r2SCAN+rVV10 predicts that AuInSe2 (P-421m, tetragonal) has a conventional cell volume of 214.5 Å³ and a number of formula units Z of 2. PET-OMat-S (machine-learned potential) predicts that AlAs2Ga2Sb (Cm, monoclinic) has a conventional cell volume (12 atoms) of 308.3 Å³ and a volume per atom of 25.69 Å³. r2SCAN+D3(BJ) gives O2SnZn (P4mm, tetragonal) a conventional cell volume (Z = 1) of 67.09 Å³. GFN1-xTB (tight binding) predicts that B8N7Sb (Fmm2) has a conventional cell volume (64 atoms) of 652.6 Å³ and a volume per atom of 10.20 Å³. r2SCAN+U predicts that Li3Ni5O10 (P1) has a conventional cell volume (18 atoms) of 165.4 Å³ and a volume per atom of 9.190 Å³. r2SCAN+U+rVV10 gives Mn4NI5 (I-4) a conventional cell volume (20 atoms) of 644.0 Å³. LDA gives NaGeSb (P63mc) a conventional cell volume of 158.9 Å³ and a number of atoms in the cell of 6. LDA gives PVO4 (I41/amd) a conventional cell volume of 225.0 Å³ and a number of formula units Z of 4. MACE-MPA-0 (machine-learned potential) predicts that Al4GaInN12Sc6 (Cm, monoclinic) has a conventional cell volume (48 atoms) of 625.6 Å³ and a volume per atom of 13.03 Å³. GGA-PBEsol predicts that AlAsBiIn (Pmm2, orthorhombic) has a conventional cell volume of 118.8 Å³ and a number of atoms in the cell of 4. r²SCAN gives Cd6Se5Te (Cm, monoclinic) a conventional cell volume (Z = 2) of 718.1 Å³. MS-B86bl gives Ge2HfLaPt2 (P-3m1, trigonal) a conventional cell volume of 118.8 Å³ and a number of formula units Z of 1. r²SCAN predicts that BaIrGa2 (P63/mmc) has a conventional cell volume (8 atoms) of 189.1 Å³. r²SCAN gives CKN (P41, tetragonal) a conventional cell volume of 214.2 Å³ and a number of formula units Z of 4. r²SCAN gives F6Mg2Zn (P-3m1, trigonal) a conventional cell volume (27 atoms) of 302.9 Å³ and a volume per atom of 11.22 Å³. LDA predicts that Al2TeSe (P-6m2) has a conventional cell volume of 213.8 Å³, a number of atoms in the cell of 8 and a volume per atom of 26.72 Å³.